When electrons in beta-Li2SO4 (P21/c) is calculated with HSE06 + spin-orbit coupling, the Seebeck coefficient at 900 K (doping 1e+18 per cm³) is -578 μV/K, the Seebeck coefficient at 900 K (doping 1e+19 per cm³) is -380 μV/K and the Seebeck coefficient at 900 K (doping 1e+20 per cm³) is -192 μV/K.

When free holes in Lu4O9Sr3 (R3) is calculated with r²SCAN + spin-orbit coupling (remark: The holes are so heavy that they may hop rather than move in bands, which the calculation assumes), the Seebeck coefficient at 900 K (doping 1e+18 per cm³) is 827 μV/K, the Seebeck coefficient at 900 K (doping 1e+19 per cm³) is 629 μV/K, the Seebeck coefficient at 900 K (doping 1e+20 per cm³) is 430 μV/K and the Seebeck coefficient at 900 K (doping 1e+21 per cm³) is 232 μV/K.

We ran HSE06 + spin-orbit coupling on free holes in AsNbNi (Pnma) and found that its Seebeck coefficient at 900 K (doping 1e+18 per cm³) is 3 μV/K, its Seebeck coefficient at 900 K (doping 1e+19 per cm³) is 4 μV/K, its Seebeck coefficient at 900 K (doping 1e+20 per cm³) is 10 μV/K and its Seebeck coefficient at 900 K (doping 1e+21 per cm³) is 47 μV/K.

When mobile electrons in lithium hexahydroxoplatinate(IV) (P-3) is calculated with HSE06 + spin-orbit coupling, the Seebeck coefficient at 900 K (doping 1e+18 per cm³) is -794 μV/K, the Seebeck coefficient at 900 K (doping 1e+19 per cm³) is -595 μV/K, the Seebeck coefficient at 900 K (doping 1e+20 per cm³) is -398 μV/K and the Seebeck coefficient at 900 K (doping 1e+21 per cm³) is -208 μV/K.